Calculated properties

Task: estimate the DFT-PBEsol result for Ti4Al (Imma).
Answer: density of states N(E) averaged over approximately EF ± 0.2 eV 1.240 states/eV per atom